Calculated properties

SrLaAuIn (space group F-43m) by r2SCAN+SOC → conventional cell volume 471.1 Å³, number of formula units Z 4
Zn5S2Se2Te (space group I-4m2) by DFT-r2SCAN → conventional cell volume 449.6 Å³, number of formula units Z 2
AgZn2Ga (space group Imm2) by DFT-r2SCAN → conventional cell volume 125.3 Å³, number of formula units Z 2
ferroelectric orthorhombic ZrO2 by rigid-ion Morse (force field) → conventional cell volume 137.0 Å³, number of formula units Z 4